ThCr2Si2-type Co2LaP2 (I4/mmm), pressure: 2 GPa; PBEsol+DMFT; coefficient of the T-linear term in the electronic heat capacity 25.245 mJ/(mol K²); vs experiment: Co2LaP2 (I4/mmm) at ambient pressure: Sommerfeld coefficient = 19 mJ/(mol K²) (single crystal, C/T vs T^2 plot)